Computed values

compound & space group & functional & result \\
\hline
Ta4SnC2P & P-6m2 & MACE-MPA-0 (machine-learned potential) & unit-cell volume (8 atoms) 116.3 Å³ \\
hexagonal NiCaSrSi$_{3}$ & #189 & r2SCAN meta-GGA & unit-cell volume 372.0 Å³; number of atoms in the cell 18 \\
gallium arsenide & - & DFT (PBE) & unit-cell volume 190.2 Å³; number of formula units Z 4 \\
cubic AlCu$_{2}$Ti & #225 & EAM (force field) & unit-cell volume 232.1 Å³; number of atoms in the cell 16 \\
cubic Ni$_{4}$CrY & #216 & PET-OMat-S (machine-learned potential) & unit-cell volume 330.1 Å³; number of formula units Z 4; volume per atom 13.75 Å³ \\
tetragonal AgPt$_{2}$Mo & #123 & r2SCAN+SOC & unit-cell volume (4 atoms) 62.60 Å³; volume per atom 15.65 Å³ \\
monoclinic cadmium pyroniobate & #12 & r2SCAN meta-GGA & unit-cell volume (22 atoms) 340.7 Å³ \\
monoclinic Zn$_{2}$H$_{3}$BF$_{4}$ & #5 & HSE06+D3 & unit-cell volume (Z = 2) 248.0 Å³ \\
Mg2TaPd3 & P4/mmm & HSE06 hybrid DFT & unit-cell volume (6 atoms) 94.55 Å³ \\
tetragonal TlMgSb & #129 & DFT (PBEsol) & unit-cell volume (6 atoms) 169.1 Å³ \\
tetragonal AlNi$_{2}$Si & #123 & r2SCAN meta-GGA & unit-cell volume 45.12 Å³; number of atoms in the cell 4 \\
monoclinic C$_{8}$H$_{14}$N$_{2}$O$_{5}$ & #9 & r2SCAN+rVV10 & unit-cell volume (116 atoms) 966.3 Å³ \\
cubic cadmium oxide & #225 & PET-OMat-S (machine-learned potential) & unit-cell volume (8 atoms) 109.5 Å³ \\
trigonal ZnCdO$_{2}$ & #156 & DFT (PBEsol) & unit-cell volume (4 atoms) 55.48 Å³ \\
monoclinic NbTi$_{3}$Si$_{8}$ & #8 & DFT (PBEsol) & unit-cell volume 339.5 Å³; number of atoms in the cell 24 \\
tetragonal Bi$_{4}$Sn$_{2}$CdBe & #82 & r2SCAN meta-GGA & unit-cell volume 550.7 Å³; number of formula units Z 2; volume per atom 34.42 Å³ \\